Calculated properties

crystal	space group	system	method	min. optical phonon freq. at Γ (imag. as negative) [cm^-1]
PbHgBr2I2	C2/m	-	rVV10	21.37
ordered In0.5Al0.5BP2	Pmm2	external pressure of 10 GPa	r2SCAN	81.17